Calculated properties

crystal, symmetry, method, remark, result
orthorhombic Co5 Ge4 Ni1 Pt2, Fmm2, MGGAC, another spin order may be lower, total magnetic moment 5.54 μB/formula unit
orthorhombic O4 Ru1 Ta1, Cmmm, LAK, -, total magnetic moment 1.00 μB per formula unit
tetragonal Ge1 Si2 V5, I4/mcm, DFT (r2SCAN), -, total magnetic moment 0.00 μB/formula unit
tetragonal Al1 Mn1, P4/mmm, DFT (PBEsol), other calculations of this phase find no net moment, total magnetic moment 2.29 μB per formula unit
trigonal Sb2 Se6 Sn1 Tl2, P-31m, DFT (PBEsol), -, total spin moment 0.00 μB per formula unit
trigonal In2 Rh2 Sn1, P-3m1, DFT (r2SCAN), -, magnetic moment 0.00 μB per formula unit
L12 YPd3, -, DFT (PBEsol), -, net magnetic moment 0.00 μB/formula unit
hexagonal Be1 Hf2 Ni1 Si2, P-6m2, DFT (r2SCAN), -, total magnetic moment 0.00 μB per formula unit
pyrochlore Gd2Ti2O7, -, DFT (r2SCAN), -, net moment per formula unit 0.00 μB
orthorhombic Co2 Ni1 Rh1, Pmm2, revPBE, another spin order may be lower, total magnetic moment 5.04 μB per formula unit
Sc5Te4Se4, P2/m, r²SCAN+rVV10, -, total magnetic moment per formula unit 0.00 μB
monoclinic Er2 O7 Si2, C2/m, DFT (PBEsol), other calculations of this phase find no net moment, magnetic moment per formula unit 6.00 μB
MoTe2O7, P21/c, r²SCAN+rVV10, -, magnetic moment per formula unit 0.00 μB
orthorhombic Ba5 Ge2 Te2, Cmce, DFT (r2SCAN), -, total magnetic moment 0.00 μB per formula unit
trigonal Ba1 Hg1 O2, P-31m, HSEsol, -, magnetic moment 0.00 μB/formula unit
monoclinic Fe2 Ge1 Ni8, C2/m, DFT (r2SCAN), -, magnetic moment 10.44 μB per formula unit
Ta5Mn4Fe, P4/mmm, DFT (PBEsol), -, net magnetic moment 0.60 μB/formula unit
rhombohedral Ga2 Mg3 Se6, R3, hybrid DFT (HSE06), -, total spin moment 0.00 μB per formula unit
Ir2RhCo3, P3m1, vdW-DF-C09, another spin order may be lower, total spin moment 4.97 μB per formula unit
BaInBi, P3m1, r²SCANh, -, net moment 0.00 μB/formula unit
triclinic As16 S17, P1, hybrid DFT (HSE06), -, net moment per formula unit 0.00 μB
monoclinic Cr1 Mo1 V1 W2, P2_1/m, DFT (r2SCAN), -, total magnetic moment per formula unit 0.00 μ_B
orthorhombic Ba1 Hf1 Se3, Pbca, DFT (r2SCAN), -, total magnetic moment 0.00 μB/formula unit
orthorhombic B6 Gd2 Re1, Pbam, DFT (r2SCAN), -, magnetic moment 13.88 μB per formula unit
cubic Ir1 Li3, Fm-3m, DFT (r2SCAN), -, total magnetic moment 0.00 μB per formula unit
U2RuC2, I4/mmm, MGGAC, other calculations of this phase find no net moment, total magnetic moment per formula unit 2.22 μ_B
monoclinic Fe2 Se4 Zn1, C2/m, DFT (r2SCAN), doubtful: the cell isn't fully relaxed; another spin order may be lower, magnetic moment per formula unit 7.67 μB
orthorhombic As2 Co1 Mn1, Pmn2_1, DFT (LDA), another spin order may be lower, magnetic moment 1.15 μB per formula unit
Y2CTe, Fd-3m, DFT (r2SCAN), -, magnetic moment 0.00 μB per formula unit
tetragonal Ba2 Br2 H5 Na2 Rb1, I4/mmm, DFT (r2SCAN), -, magnetic moment 0.00 μB per formula unit
monoclinic Bi29 In31 O1, Cm, r²SCAN+rVV10, -, magnetic moment per formula unit 0.00 μB
cubic ZnO2, -, hybrid DFT (HSE06), -, magnetic moment per formula unit 0.00 μB